DFT results

orthorhombic Al4NiTi (space group Amm2) | PBEsol+DMFT | Sommerfeld coefficient 9.036 mJ/(mol K²)
rhombohedral TaTiC2 (space group R3m) | PBEsol+DMFT | Sommerfeld coefficient 4.688 mJ/(mol K²)
PdCo, thin film exposing the (0001) face, around 8 Å thick, {111} surface in the parent cubic setting, substitutional Pt on the outermost Pd sites | PBEsol+DMFT | Sommerfeld coefficient 47.86 mJ/(mol K²)
C40 titanium disilicide (TiSi2) (space group P6222), +0.5% [1-100] uniaxial strain | PBEsol+DMFT | Sommerfeld coefficient 3.183 mJ/(mol K²); vs measured: unstrained TiSi2 (face-centred orthorhombic, Fddd): Sommerfeld coefficient 3.36 mJ/(mol K²) (single crystal, low-temperature heat capacity)
Zr15Ru (space group Pm-3m) | PBEsol+DMFT | Sommerfeld coefficient 47.70 mJ/(mol K²)
tetragonal Al2Fe3Ti (space group P4/mmm) | PBEsol+DMFT | Sommerfeld coefficient 30.990 mJ/(mol K²)
Pt5Ni2 (space group I4/mmm), +1% uniaxial strain along [110] | PBEsol+DMFT | Sommerfeld coefficient 40.964 mJ/(mol K²)
tetragonal Al3Co2Fe (space group P4/mmm) | PBEsol+DMFT | Sommerfeld coefficient 13.608 mJ/(mol K²)
YCo2BGe (space group I4mm) | PBEsol+DMFT | Sommerfeld coefficient 6.965 mJ/(mol K²)
rhombohedral VZnN2 (space group R-3m), same cell size and shape as MgVN2 | PBEsol+DMFT | Sommerfeld coefficient 9.540 mJ/(mol K²)
tetragonal CrHf4N4 (space group I4/m) | PBEsol+DMFT | Sommerfeld coefficient 15.939 mJ/(mol K²)
Sc3RhZn2 (space group P4/mmm) | PBEsol+DMFT | Sommerfeld coefficient 10.572 mJ/(mol K²)
tetragonal IrRuSc2 (space group P4/mmm) | PBEsol+DMFT | Sommerfeld coefficient 4.364 mJ/(mol K²)
tetragonal RuS (ruthenium monosulfide) (space group P4/nmm), 2D sheet, 1-layer slab | PBEsol+DMFT | Sommerfeld coefficient 1.414 mJ/(mol K²)
Rh8Cr, thin film exposing the (100) face, around 8 Å thick, {110} surface in the parent cubic setting, substitutional Ir on the outermost Rh sites | PBEsol+DMFT | Sommerfeld coefficient 27.648 mJ/(mol K²)
cubic BiNi3 (space group Pm-3m) | PBEsol+DMFT | Sommerfeld coefficient 17.848 mJ/(mol K²)
tetragonal NiLaAs2 (space group P4/nmm), (100) slab, 9.9 Å thick film | PBEsol+DMFT | Sommerfeld coefficient 11.452 mJ/(mol K²)
tetragonal Co5Fe3Mn2 (space group P4/mmm) | PBEsol+DMFT | Sommerfeld coefficient 96.08 mJ/(mol K²)
tetragonal Cr2Ti2N3 (space group I4/mmm), +2.25% [110]/[001] shear strain | PBEsol+DMFT | Sommerfeld coefficient 26.509 mJ/(mol K²)
cubic Ni3CrS4 (space group P-43m) | PBEsol+DMFT | Sommerfeld coefficient 36.616 mJ/(mol K²)
tetragonal Cu8Co (space group I4/mmm), same cell size and shape as CoNi8 | PBEsol+DMFT | Sommerfeld coefficient 25.515 mJ/(mol K²)
NbB2 (space group R-3m) | PBEsol+DMFT | Sommerfeld coefficient 0.852 mJ/(mol K²); vs measured: NbB2 (P6/mmm): Sommerfeld coefficient 2.331 mJ/(mol K²)
orthorhombic NiCo4 (space group Immm), (001) slab, 6.1 Å thick film | PBEsol+DMFT | Sommerfeld coefficient 108.75 mJ/(mol K²)
hexagonal AlTiC2 (space group P-6m2) | PBEsol+DMFT | Sommerfeld coefficient 6.732 mJ/(mol K²)
tetragonal PtMoTa2 (space group P4/mmm) | PBEsol+DMFT | Sommerfeld coefficient 8.892 mJ/(mol K²)
YMoGe (space group P4/nmm) | PBEsol+DMFT | Sommerfeld coefficient 7.620 mJ/(mol K²)
hexagonal NiMoAs (space group P-62m), (10-10) slab, 5.2 Å thick film | PBEsol+DMFT | Sommerfeld coefficient 11.139 mJ/(mol K²)
orthorhombic Rh2YB2 (space group Fddd) | PBEsol+DMFT | Sommerfeld coefficient 5.085 mJ/(mol K²)
orthorhombic CoGa2Ta (space group F222) | PBEsol+DMFT | Sommerfeld coefficient 9.460 mJ/(mol K²)
FeNbGe2 (space group P4/nmm), (100) surface, 3.6 Å film | PBEsol+DMFT | Sommerfeld coefficient 15.916 mJ/(mol K²)
Ti2In2N (space group C2/m) | PBEsol+DMFT | Sommerfeld coefficient 8.000 mJ/(mol K²)
trigonal Pd2Pt3 (space group P-3m1) | PBEsol+DMFT | Sommerfeld coefficient 22.225 mJ/(mol K²)